AlTc$_{3}$O$_{12}$ [R3c] by DFT-r2SCAN => E$_{f}$ -1.7 eV atom⁻¹